formula & space group & system & functional & remark & mean electron mass [electron masses] \\
\hline
Cs4N6BrCl & Cmmm & - & r2SCAN & - & 0.72 \\
SrHfP2O8 & P-3 & - & r2SCAN & - & 0.72 \\
Tl2SrNpS4 & P2/m & - & r²SCAN+rVV10 & - & 3.70 \\
NiPdO3 & R-3 & - & r²SCAN+U & - & 2.50 \\
K2ThSnTe4 & P2/m & - & r²SCAN+rVV10 & - & 0.84 \\
elpasolite Cs2KAlF6 & Fm-3m & - & LDA (VWN) & - & 0.44 \\
Cs3YNb2O8 & P-3m1 & - & PBEsol & - & 0.90 \\
Sc2S3 (discandium trisulfide) & P-3m1 & isolated sheet, 2-layer stack & rMS-RPBEl & - & 0.83 \\
Ca4Ta2O9 & P-3c1 & - & r2SCAN & - & 5.50 \\
LiBa2AlS4 & P21/m & - & r²SCAN+rVV10 & - & 0.50 \\
BaTiS3 & R-3c & - & r²SCAN+D3(BJ)-ATM & doubtful: the gap is so narrow that the bands may be inverted & 0.27 \\
Sc3GaS6 & Cmc21 & - & r2SCAN & - & 1.10 \\
Rb2Pt3S4 & Fmmm & -1% equibiaxial strain in (001) & PBEsol & doubtful & 0.83 \\